Computed values

1. tetragonal NbYLa (P4/nmm): DFT (r2SCAN) max. NQR freq. (Nb) 12.6 MHz
2. cubic IrInBa₂O₆ (Fm3̄m): DFT (r2SCAN) max. NQR freq. (O) 2.08 MHz